Calculated properties

L12 TaIr3 (Pm-3m, No. 221)
functional: DFT-r2SCAN
volume of the unit cell (4 atoms): 59.46 Å³

silver (Ag)
functional: EAM (force field)
unit-cell volume (4 atoms): 68.41 Å³
volume per atom: 17.10 Å³

SrPdSn3 (I4mm)
functional: DFT-PBE
volume of the conventional unit cell: 270.4 Å³
number of formula units Z: 2

In2GaAl2Sb5 (R3m)
functional: PET-OMat-S (machine-learned potential)
volume of the conventional unit cell (hexagonal axes, 30 atoms): 979.5 Å³
volume per atom: 32.65 Å³

Ag4Au4Sn (Imm2, No. 44)
functional: DFT-PBEsol
unit cell volume (18 atoms): 313.6 Å³

IrBe15Sn16As32 (P1)
functional: DFT-r2SCAN
cell volume (Z = 1): 1433 Å³

zirconium dichloride (ZrCl2) (Pnma, No. 62)
functional: HSEsol
volume of the conventional unit cell: 575.5 Å³
number of formula units Z: 8

CdPtF6 (R-3)
functional: DFT-PBE
volume of the conventional unit cell (hexagonal axes): 363.8 Å³
number of atoms in the cell: 24
volume per atom: 15.16 Å³

stishovite (silica) (P4_2/mnm, No. 136)
functional: DFT-PBE
conventional cell volume: 48.27 Å³
number of formula units Z: 2

ReAlPb (I4mm, No. 107)
functional: DFT-r2SCAN
cell volume V: 105.7 Å³
number of formula units Z: 2

HfIr6Zn5 (Cmmm, No. 65)
functional: DFT-r2SCAN
unit cell volume: 339.4 Å³
number of atoms in the cell: 24

LaFe2AlO6 (Imm2)
functional: CHGNet 0.3.0 (machine-learned potential)
volume of the unit cell (Z = 2): 226.0 Å³
volume per atom: 11.30 Å³

CsBaP7 (P2_1/m, No. 11)
functional: r2SCAN+rVV10
unit-cell volume (18 atoms): 536.9 Å³

TlAlF6 (R-3, No. 148)
functional: DFT-PBEsol
conventional cell volume (hexagonal axes): 310.8 Å³
number of atoms in the cell: 24

Nd4Cu3Sb4As4 (P-42m, No. 111)
functional: DFT-r2SCAN
cell volume: 348.2 Å³
number of formula units Z: 1

zincblende mercury telluride
functional: Stillinger-Weber (force field)
unit cell volume: 269.6 Å³
number of formula units Z: 4